First-principles data

[HSEsol] orthorhombic Rb2Cu2HfS4 (space group C222), +3% uniaxial deformation along [001]: lowest q = 0 optical phonon frequency ν_opt (minus sign if imaginary) = 49.29 cm^-1
[HSE06+D3] orthorhombic diantimony triselenide (space group Pnma), (100) plane strained biaxially by -3%: lowest q = 0 optical phonon frequency ν_opt (minus sign if imaginary) = 12.03 cm^-1
[r2SCAN+U] Sr3CaMn2Ti2O12 (space group Cmm2): minimum Mn–O interatomic distance = 1.88 Å, minimum Ti–O interatomic distance = 1.91 Å, minimum Ca–O interatomic distance = 2.59 Å, minimum Sr–O interatomic distance = 2.68 Å
[r²SCAN] LuNi4Cd (space group F-43m): unscreened plasma energy ħω_pl = 3.8 eV, rms Fermi velocity = 0.34 ×10⁶ m/s, ω_log = 19 meV, Allen–Dynes root-mean-square phonon frequency ω2 = 21 meV, Eliashberg function moment 2∫ω α²F(ω) dω = 59 meV², median phonon energy weighted by α²F(ω)/ω = 19 meV